Computed values

BaV2O6·H2O (space group P212121, No. 19) by revPBE+D3 -> conventional cell volume (48 atoms) 657.6 Å³
gamma0-Li2MgSiO4 by r²SCAN -> conventional cell volume (32 atoms) 333.4 Å³
AuIn2 (space group I4/mcm, No. 140) by TM -> conventional cell volume 258.2 Å³, number of atoms in the cell 12
Sr2CaIn2Sb4 (space group C2/m, No. 12) by r2SCAN+rVV10 -> conventional cell volume (18 atoms) 575.8 Å³